First-principles data

CdTi(BO3)2 (space group R-3); r2SCAN; volume of the unit cell (hexagonal axes): 303.0 Å³; number of atoms in the cell: 30
Nb2TaN3 (space group P-6m2); PET-OMAD-S (machine-learned potential); volume of the unit cell (Z = 1): 63.96 Å³
GaIn3P3As (space group P3m1); LDA; volume of the unit cell: 195.8 Å³; number of formula units Z: 1
C10H10F4N3NbO (space group Cc); r²SCAN+rVV10; volume of the unit cell (Z = 4): 1129 Å³
V2RuTiN4 (space group P3m1); PBEsol; volume of the unit cell: 83.06 Å³; number of atoms in the cell: 8
Pb3MnCa5 (space group P6_3/mcm); r2SCAN; volume of the unit cell (Z = 2): 529.7 Å³; volume per atom: 29.43 Å³
Sc2GdCs3O6 (space group P6_3/mcm); r²SCANh; volume of the unit cell (Z = 2): 407.3 Å³
SbF5 (space group I4/m); r2SCAN; volume of the unit cell (Z = 2): 169.8 Å³
DyHO (space group I4/mmm); r2SCAN; volume of the unit cell: 164.2 Å³; number of atoms in the cell: 12; volume per atom: 13.68 Å³
In2NbO3 (space group P21/c); r2SCAN; volume of the unit cell: 801.1 Å³; number of atoms in the cell: 48; volume per atom: 16.69 Å³
Zn2TaMg (space group Fm-3m); HSE06; volume of the unit cell (Z = 4): 262.5 Å³; volume per atom: 16.41 Å³
GaTaRh2 (space group I4/mmm); r2SCAN; volume of the unit cell (8 atoms): 117.3 Å³; volume per atom: 14.66 Å³
Mo2K3Cl9 (space group P6_3/m); r²SCAN+U+rVV10; volume of the unit cell: 741.7 Å³; number of atoms in the cell: 28; volume per atom: 26.49 Å³
Hg2SnGeP4 (space group I-4); mBEEF; volume of the unit cell: 380.4 Å³; number of formula units Z: 2
Mn8Sr16O29 (space group P1); r²SCAN+U; volume of the unit cell (53 atoms): 731.9 Å³
Sm2Cr2C3 (space group C2/m); r2SCAN; volume of the unit cell: 197.8 Å³; number of atoms in the cell: 14
Ag2Ga2TeSe3 (space group P1); r2SCAN; volume of the unit cell: 416.8 Å³; number of atoms in the cell: 16; volume per atom: 26.05 Å³
Mo9Tl2S11 (space group R-3); r2SCAN; volume of the unit cell (hexagonal axes): 2714 Å³; number of atoms in the cell: 132
ZnAu2Ba5 (space group I4/mcm); r2SCAN; volume of the unit cell (Z = 4): 1273 Å³
In3Ni2Sc4Si (space group P2/m); r2SCAN; volume of the unit cell (Z = 4): 760.0 Å³; volume per atom: 19.00 Å³
In4PN3 (space group P-43m); revTPSS; volume of the unit cell (Z = 1): 144.8 Å³
La6SbBi2As3 (space group C2); PBEsol; volume of the unit cell (24 atoms): 755.9 Å³
RhLuH6 (space group R-3m); r2SCAN; volume of the unit cell (hexagonal axes, 24 atoms): 188.8 Å³; volume per atom: 7.865 Å³
Al3FeRu4 (space group P4/mmm); PBEsol; volume of the unit cell (Z = 1): 103.6 Å³; volume per atom: 12.95 Å³
NiAs2O6 (space group P4_2/mnm); r²SCAN+U; volume of the unit cell (18 atoms): 169.0 Å³
In2Mg3AgLa (space group P-4m2); PBEsol+D3(BJ); volume of the unit cell (7 atoms): 162.6 Å³
Bi2Pd2Ba13 (space group Immm); PBE; volume of the unit cell: 1647 Å³; number of formula units Z: 2
Ca2PtIn (space group P4/mmm); OFR2; volume of the unit cell (Z = 1): 94.75 Å³
Ti2C (space group P-3m1); PBEsol; volume of the unit cell (3 atoms): 38.83 Å³
Heusler SnPd2Ho; r2SCAN; volume of the unit cell: 302.9 Å³; number of atoms in the cell: 16
GaIn2P2As (space group I-4m2); PET-OMat-S (machine-learned potential); volume of the unit cell (Z = 2): 305.6 Å³; volume per atom: 25.47 Å³
MgGaBO6C (space group R3); r²SCAN+rVV10; volume of the unit cell (hexagonal axes, Z = 3): 268.2 Å³; volume per atom: 8.940 Å³